Computed values

With r2SCAN, we obtain for rhombohedral Sc$_5$SeS$_4$ (R$\bar{3}$m, no. 166) a superconducting gap Δ of 1.3 meV, a relative variation of the superconducting energy gap Δ of 46 %, a London penetration depth λ$_L$ of 54 nm, a coherence length of 49 nm, an electronic specific heat coefficient γ including electron-phonon enhancement of 25 mJ/(K² mol of formula units) and a spin-summed Fermi-level DOS of 0.58 per eV per atom.